DFT results

Within EAM (force field), Ta2NiAl3 (R-3m) (remark: doubtful: it relaxed to a cell whose proportions differ from the given one's by over 8%) is found to have a lowest zone-center optical phonon frequency (negative if imaginary) of -49.16 cm^-1.
Ba<sub>5</sub>Sr<sub>2</sub>Ta<sub>3</sub>O<sub>15</sub> (No. 79) was studied in r2SCAN, where its volume per atom equals 16 Å³/atom.
a Fm-3m LaSe(100)/I4/mmm Ba<sub>2</sub>ZrO<sub>4</sub>(001) Schottky contact was studied in r2SCAN+rVV10 with HSE06 band edges (remark: this method failed a lab check: a barrier's change between two metals on one substrate), where its Φ<sub>Bn</sub> equals 0.148 eV and its Φ<sub>Bp</sub> equals 4.46 eV.
Cs<sub>2</sub>PbPuSe<sub>4</sub> (No. 10) was studied in r2SCAN+rVV10, where its magnetic moment equals 0.0 μ_B/atom.
Within r2SCAN with spin–orbit coupling, holes in Ga2Ti2O7 (P21/c) is found to have a maximum S²σ/τ at 300 K of 8.8 ×10¹⁰ W/(m K² s), a maximum S²σ/τ at 600 K of 22 ×10¹⁰ W/(m K² s) and a maximum S²σ/τ at 900 K of 30 ×10¹⁰ W/(m K² s).
FePd<sub>2</sub>Al<sub>3</sub> (No. 164) was studied in HSE06 (remark: not the ground state), where its magnetic moment equals 0.4 μ_B/atom.
EuCl<sub>2</sub>·2H<sub>2</sub>O (No. 15) was studied in r2SCAN+rVV10, where its O quadrupolar coupling magnitude equals 7.79 MHz, its highest pure quadrupole resonance frequency of oxygen equals 2.10 MHz, its electric field gradient V<sub>zz</sub> at Cl equals 0.95 ×10²¹ V/m², its Cl quadrupolar asymmetry parameter η<sub>Q</sub> equals 0.65, its Cl quadrupolar coupling magnitude equals 1.88 MHz and its highest pure quadrupole resonance frequency of chlorine equals 1.01 MHz.
The point defect v<sub>Se</sub><sup>×</sup> (next to 1 Pt and 2 Sn) in a sheet of Sn<sub>2</sub>PtS<sub>4</sub>Se<sub>2</sub> (27-atom supercell) was studied in r2SCAN+SOC (remark: doubtful), where its ionization potential equals 5.9 eV.
AmS<sub>2</sub>I<sub>2</sub> (No. 2) was studied in r2SCAN+rVV10, where its mean net atomic charge of Am from Bader analysis equals 1.69 e, its mean net atomic charge of S from Bader analysis equals -0.34 e and its mean net atomic charge of I from Bader analysis equals -0.51 e.
Within HSE06 with spin–orbit coupling, hole-type charge carriers in Hg<sub>2</sub>Cd<sub>2</sub>ZnTe<sub>5</sub> (No. 119) is found to have a maximum S²σ/τ at 300 K of 4.3 ×10¹⁰ W/(m K² s), a maximum S²σ/τ at 600 K of 11 ×10¹⁰ W/(m K² s) and a maximum S²σ/τ at 900 K of 20 ×10¹⁰ W/(m K² s).
Fm-3m NaCl(110) on Pmn21 Ag3PS4(100) was studied in r2SCAN+rVV10 with HSE06 band edges, where its hole barrier from the film into the substrate equals -2.03 eV and its electron barrier from the substrate into the film equals 2.36 eV.
NaCuTiSeS<sub>2</sub> (No. 63) was studied in r2SCAN, where its intraband plasma frequency equals 0.83 eV, its root-mean-square Fermi velocity equals 1.87 ×10⁵ m/s, its figure of merit ρ<sub>0λ</sub> equals 156 ×10⁻¹⁶ Ω m², its minimum plasma frequency equals 0.22 eV, its max. plasma freq. equals 1.29 eV and its resistivity scaling figure of merit ρλ for the best axis equals 65.4 ×10⁻¹⁶ Ω m².
The Li<sub>Zn</sub>–Li<sub>Zn</sub> complex in indium gallium zinc oxide (No. 10) (ordered alloy structure) was studied in HSE06 (remark: the host may rearrange around Li_Zn–Li_Zn(+1); a lower state of Li_Zn–Li_Zn(+1) may be missing), where its net spin moment at charge +1 equals 1 μ_B.
LuTe (P63/mmc) was studied in r2SCAN+rVV10, where its plasma energy along the a direction equals 3.45 eV, its unscreened plasma frequency along b equals 3.45 eV, its Drude plasma frequency for E ∥ c equals 4.05 eV and its highest Drude plasma frequency along any direction equals 4.05 eV.
CaPbCoF<sub>6</sub> (No. 163) was studied in HSE06, where its calculated bandgap energy equals 5.1 eV.
MgRh<sub>7</sub> (No. 225) was studied in r2SCAN, where its rigidity modulus equals 131 GPa, its elastic modulus (E) equals 333 GPa, its Poisson ratio equals 0.27, its D<sub>calc</sub> equals 11.2 g/cm³, its K equals 242 GPa and its universal anisotropic index equals 0.52.
Na on Si's site in 3C-SiC (F-43m) was studied in HSE06 (remark: further charges may be stable), where its transition level ε(0/−) measured from the VBM equals 1.68 eV, its transition level ε(0/−) measured down from the CBM equals 0.55 eV, its transition level ε(−/2−) measured from the VBM equals 1.98 eV and its transition level ε(−/2−) measured down from the CBM equals 0.25 eV.
Within r2SCAN+rVV10, cadmium diarsenide (No. 33) (T/K = 600) is found to have an a-axis phonon thermal conductivity κ<sub>ph</sub> of 2.1 W/(m·K), a κ<sub>ph</sub> ∥ b of 1.9 W/(m·K) and a lattice thermal conductivity along the c axis of 2.2 W/(m·K).
Within HSE06, the Ga<sub>Zr</sub>–Mg<sub>Zr</sub> complex in m-zirconium oxide is found to have a metastable transition level ε(2−/3−) measured from the VBM of 1.47 eV and a metastable transition level ε(2−/3−) measured down from the CBM of 3.74 eV.
Sc<sub>2</sub>Mg<sub>2</sub>Pd (No. 139) was studied in r2SCAN, where its volume-normalised absorption cross-section of a small spherical particle in water over 400–700 nm equals 23 μm²/μm³ and its volume-normalised absorption cross-section of a small spherical particle in water over 700–1350 nm equals 5.5 μm²/μm³.
HfZr<sub>3</sub>N (No. 8) was studied in r2SCAN, where its bare Drude plasma energy equals 1.42 eV, its minimum Drude plasma frequency over polarization directions equals 1.13 eV, its energy of the lowest plasmon mode equals 15.89 eV, its α<sub>s</sub> (opaque sample) equals 44 %, its fraction of daylight transmitted by a 10-nm-thick film equals 21 % and its spectral extent of optical hyperbolicity equals 0.00 eV.
Sc(HPO<sub>4</sub>)(H<sub>2</sub>PO<sub>4</sub>)·H<sub>2</sub>O (No. 14) was studied in r2SCAN, where its stiffness coefficient c<sub>11</sub> equals 93.0 GPa, its stiffness coefficient c<sub>12</sub> equals 8.8 GPa, its stiffness coefficient c<sub>13</sub> equals 24.4 GPa, its stiffness coefficient c<sub>22</sub> equals 32.6 GPa, its stiffness coefficient c<sub>23</sub> equals 16.3 GPa and its stiffness coefficient c<sub>33</sub> equals 63.5 GPa.
Within r2SCAN with HSE06 band edges, N on S's site in Sr2ScGaS5 (Cmc21) (site 4a at 0 0.05 0.64, in the growth that favours it most) is found to have a formation energy (E<sub>F</sub> = E<sub>g</sub>/2) of 2.17 eV.
La<sub>2</sub>NiIr<sub>4</sub>Ge<sub>3</sub> (No. 115) was studied in r2SCAN, where its magnitude of the Ni spin magnetic moment with spin-orbit coupling equals 0.51 μ_B.
Within r2SCAN, A15 Mo<sub>3</sub>Sn (No. 223) (T/K = 300) is found to have a cubic force at classical thermal amplitudes (% of harmonic) of 11, a four-phonon scattering as a percentage of all scattering of heat-carrying phonons of 3 and a wave-like tunneling share of κ<sub>L</sub> in percent of 2.
Pd2MnSi (Cmcm) was studied in r2SCAN, where its mean net atomic charge of Pd from Bader analysis equals -0.73 e, its mean net atomic charge of Mn from Bader analysis equals 0.90 e and its mean net atomic charge of Si from Bader analysis equals 0.56 e.
Eu3P6O6N8 (P-3) was studied in r2SCAN, where its number of electrons in occupied 5d states per Eu atom equals 0.7, its Eu 5d-band center vs. VBM (occupied states) equals -6.92 eV, its number of electrons in occupied 4f states per Eu atom equals 7.0, its Eu 4f-band center vs. VBM (occupied states) equals -0.25 eV, its number of electrons in occupied 3p states per P atom equals 1.1 and its P 3p-band center vs. VBM (occupied states) equals -9.58 eV.
Within r2SCAN, TiMn<sub>3</sub>Pd<sub>12</sub> (No. 123) is found to have a mean net atomic charge of Ti from Bader analysis of 1.60 e, a mean net atomic charge of Mn from Bader analysis of 0.96 e and a mean net atomic charge of Pd from Bader analysis of -0.37 e.
Sr<sub>2</sub>CaAsN (No. 123) was studied in r2SCAN+rVV10, where its in-plane (ab) electron effective mass equals 0.17 mₑ and its electron effective mass along the c axis equals 0.50 mₑ.
Nb<sub>3</sub>N<sub>5</sub> (No. 63) was studied in r2SCAN, at 300 K with vibrations, where its mean atomic volume at T = 300 K (r²SCAN, lattice vibrations included) equals 12.95 Å³/atom.
Within r2SCAN, RuGa<sub>3</sub> (No. 136) is found to have a compression modulus of 123 GPa.
Within r2SCAN, Cu2Au6Sn (C2/m) is found to have a ΔH<sub>f</sub> of 0.0 eV atom⁻¹.